Simulation summary

Formula, Space group, System, Method, Remark, Calculated energy band gap [eV], experiment
ZrAuAl2, Cmcm, -, r²SCAN, -, 0.00, -
HgMgTe2, #216, -, HSE06, -, 1.07, -
alpha-Al2O3, -, -, r²SCAN, -, 7.14, "band gap = 8.7 eV (α, single crystal)"
SeSn2Te, #160, -, HSE06, -, 0.00, -
CoGe2Hf, #129, -, r²SCAN, -, 0.00, -
Al4Np, #74, -, r²SCAN, -, 0.00, -
O15P4SiY2, #18, -, r²SCAN, -, 6.42, -
Cs2CaThS4, P2/m, -, HSE06, -, 2.97, -
CoErH6, #166, -, HSE06, 4f levels left out, 2.33, -
CuLuS3Sn, #11, -, Hartree-Fock, -, 7.10, -
CrCsNa2O4, #121, -, r2SCAN+U, -, 0.75, -
AgI4In, #82, P = 3 GPa, HISS+SOC, -, 2.66, -
NaS2Se2SnSr4, #59, -, HSE06, -, 1.04, -
In2Te5(II), -, "freestanding sheet, 2 ML", HSE12, -, 1.65, -
SSc2Se3Y2, #6, "-3% biaxial strain in (001), no Poisson relaxation", HISS, -, 0.00, -
K8O48Ru8Sr8Ti5Zr3, #160, -, HSE06, -, 1.30, -